Simulation summary

Within DFT-r2SCAN, InSrF5 (C2/c) is found to have a modulus of elasticity in shear of 23.1 GPa, a modulus of elasticity in tension of 62.0 GPa, a Poisson's ratio of 0.34, a theoretical density of 3.96 g/cc, a bulk modulus of 66.1 GPa and a universal anisotropic index of 7.8. Within DFT-r2SCAN, Ag7Mg (Fm-3m) is found to have a modulus of elasticity in shear of 26.9 GPa, a modulus of elasticity in tension of 73.7 GPa, a Poisson's ratio of 0.37, a theoretical density of 9.31 g/cc, a bulk modulus of 95.4 GPa and a universal anisotropic index of 2.1. copper(I) hexafluoroarsenate (CuAsF6) (P-31c) was studied in DFT-r2SCAN, where its modulus of elasticity in shear equals 11.7 GPa, its modulus of elasticity in tension equals 30.1 GPa, its Poisson's ratio equals 0.29, its theoretical density equals 4.15 g/cc, its bulk modulus equals 22.4 GPa and its universal anisotropic index equals 0.85. C10H3Br2Cl2IN2 (P1) was studied in r2SCAN+rVV10, where its modulus of elasticity in shear equals 4.8 GPa, its modulus of elasticity in tension equals 12.4 GPa, its Poisson's ratio equals 0.31, its theoretical density equals 2.58 g/cc, its bulk modulus equals 10.5 GPa and its universal anisotropic index equals 1.8.